Computed values

Crystal & Space group & Case & Functional & Remark & Result & observed \\
\hline
BaAl$_{2}$Se$_{4}$ & Cccm, orthorhombic & holes in the valence band & HSE06+SOC & - & highest power factor over relaxation time (300 K) 9.0 ×10¹⁰ W/(m K² s); highest power factor over relaxation time (600 K) 22 ×10¹⁰ W/(m K² s); highest power factor over relaxation time (900 K) 29 ×10¹⁰ W/(m K² s) & - \\
KPbHF6 & P1 & - & r2SCAN meta-GGA & - & calculated band gap 3.87 eV & - \\
CrNiRu3 & P21/m & - & r2SCAN meta-GGA & - & quadrupole coupling size (Ni) 2.95 MHz; highest NQR line (Ni) 1.56 MHz & - \\
BaMoF$_{7}$ & P2$_{1}$/m, monoclinic & - & r²SCAN+U and HSE06 & has imaginary modes & electronic permittivity 2.50; refractive index 1.58; birefringence 0.034; reflectance below the gap 0.051; electronic polarisability 10.3 Å³ per formula unit; highest polar longitudinal frequency 667 cm-1 & - \\
Cs$_{2}$NaTaTe$_{2}$Se$_{2}$ & C2, monoclinic & - & r2SCAN meta-GGA & - & mean electronic relative permittivity 4.256; long-wavelength refractive index (mean over directions) 2.063 & - \\
Ba4PtCu & P2/m & - & r²SCAN+rVV10 & - & states at Fermi level with spin-orbit coupling 0.76 per eV per atom & - \\
AlInGa2P3As & Cm & - & r2SCAN meta-GGA & - & volume 22.2 Å³ per atom & - \\
Ba5PdAg2O & Cmc21 & - & r2SCAN meta-GGA & - & resistivity times mean free path along worst axis 68.7 ×10⁻¹⁶ Ω m² & - \\
YNb$_{3}$S$_{6}$(10$\bar{1}$1) slab & P6$_{3}$/mcm, hexagonal & outermost layer Nb, subsurface S, S, Nb, S and Y and, on the other side, outermost layer S, subsurface S, Nb and S & r2SCAN meta-GGA & - & mean surface energy 1.43 J/m²; mean tensile surface stress averaged over directions 1.1 N/m & - \\
In5Cl4F3 & C2/m & - & r²SCAN+rVV10 & - & electron mass within layers 0.53 m_e; electron density of states mass 0.88 m_e; effective density of conduction states at 300 K 2.1e+19 per cm³; distance to the next conduction band 0.37 eV; hole mass 0.96 m_e; hole mass within layers 1.2 m_e & - \\
GeC (germanium carbide) & P4$_{2}$/mnm, tetragonal & - & MS-PBEl & - & calculated band gap 2.36 eV & - \\
In$_{3}$GaAl$_{2}$P$_{6}$ & Pm, monoclinic & neutral Ga-on-In antisite (site 2 of 3), 24-atom cell & HSE06 hybrid DFT & - & calculated widest gap near the Fermi level 2.272 eV; calculated gap between filled and empty levels 2.272 eV & - \\
BaIrPdIn$_{2}$ & P4/nmm, tetragonal & - & r2SCAN meta-GGA & - & resistivity times mean free path along worst axis 29.5 ×10⁻¹⁶ Ω m² & - \\
cubic sodium chlorate & - & - & DFT (PBE) & - & isotropic shear modulus 12.5 GPa; isotropic Young's modulus 31.6 GPa; isotropic Poisson's ratio 0.270; elastic constant C11 42.8 GPa; elastic constant C12 13.0 GPa; elastic constant C13 13.0 GPa & shear modulus 13.8 GPa (cubic, 298 K, Hill average of single-crystal constants, ultrasonic pulse), Poisson's ratio 0.277 (cubic, 298 K, Hill average of single-crystal constants, resonance), C11 49.9 GPa (single crystal, 293 K, ultrasonic), C12 14.2 GPa (cubic, single crystal, 298 K) \\
Sr5GaSi2 & I4/mcm & - & r2SCAN meta-GGA & - & nearest neighbours (Si–Si) 2.45 Å; nearest neighbours (Sr–Si) 3.27 Å; nearest neighbours (Sr–Ga) 3.51 Å & - \\
P2$_{1}$/c La$_{2}$Si$_{2}$O$_{7}$(011)/I4$_{1}$/a CaMoO$_{4}$(001) junction & - & - & r²SCAN+rVV10 & - & work of separation 0.72 J/m²; shortest distance across 2.37 Å; interface dipole -1.89 eV & - \\
cristobalite-type germania & P4$_{1}$2$_{1}$2, tetragonal & n-type carriers & HSE06+SOC & - & Seebeck coefficient at 300 K (doping 1e+18 per cm³) -390 μV/K; Seebeck coefficient at 300 K (doping 1e+19 per cm³) -200 μV/K; Seebeck coefficient at 300 K (doping 1e+20 per cm³) -62 μV/K & - \\
Lu$_{3}$Cu$_{4}$Sn$_{4}$ & Immm, orthorhombic & - & r2SCAN meta-GGA & - & net moment 0.00 μB per atom & - \\
V$_{6}$WSi & Pm$\bar{3}$, cubic & - & r2SCAN meta-GGA & - & volume 13.5 Å³ per atom & - \\
Nb3V3Ir2 & R32 & - & r2SCAN meta-GGA & - & absorption of a small sphere in water (400 to 700 nm) 10 μm²/μm³; absorption of a small sphere in water (700 to 1350 nm) 2.8 μm²/μm³ & - \\
Li4HI5 & Cm & - & HSE06 hybrid DFT & - & calculated band gap 4.00 eV & - \\
LaMnAl$_{11}$O$_{19}$ & P6$_{3}$mc, hexagonal & - & r²SCAN+U & - & net moment 0.00 μB per atom & - \\
WTe2 & P-6m2 & -1.5% biaxial strain in the (0001) plane, other dimensions held & HSE06 hybrid DFT & - & calculated smallest direct gap 1.578 eV & - \\
Fe$_{2}$OF$_{2}$ & C2/c, monoclinic & - & r²SCAN+U & - & bulk modulus 113 GPa & - \\
CsAgSeF$_{6}$ & P312, trigonal & on the lattice of CsKSeF6 & DFT (PBEsol) & - & lowest optical phonon at the zone centre (negative if imaginary) -89.95 cm⁻¹; mean electronic relative permittivity 2.337; long-wavelength refractive index (mean over directions) 1.529; birefringence (extraordinary less ordinary index) -0.125 & - \\
Y$_{6}$SeO$_{12}$ & R$\bar{3}$, rhombohedral & Y interstitial & HSE06 hybrid DFT & - & transition level above valence band (+3/+1) 0.91 eV; transition level below conduction band (+3/+1) 3.01 eV & - \\
ZnSbF$_{7}$ & Imma, orthorhombic & - & r2SCAN meta-GGA & - & mean on site force constant (Zn) 190 N/m; mean on site force constant (Sb) 810 N/m; mean on site force constant (F) 157 N/m & - \\
Rb$_{3}$CrBr$_{6}$ & R$\bar{3}$c, rhombohedral & - & r²SCAN+U+rVV10 & - & site moments (Cr) 2.93 μB & - \\
Mg2Fe3Ge & P63/mmc & - & r2SCAN meta-GGA & - & largest spin moment within a sphere 2.75 μB; best other order less best altermagnet -240 meV per magnetic atom & - \\
LaInO3 & P63/mmc & +2.4% biaxial strain in the (0001) plane & HSE06+BSE & - & refractive index at 589 nm with excitons 2.120 & - \\
CuIn3P2Te2 & P-4m2 & N on Te's site & r²SCAN+rVV10 with HSE06 band edges & further charges may be stable & transition level above valence band (0/-1) 0.33 eV; transition level below conduction band (0/-1) 0.48 eV & - \\
Y$_{5}$Ru$_{3}$ & I4/mcm, tetragonal & - & r2SCAN meta-GGA & - & absorption of a small sphere in water (400 to 700 nm) 12 μm²/μm³; absorption of a small sphere in water (700 to 1350 nm) 4.5 μm²/μm³ & - \\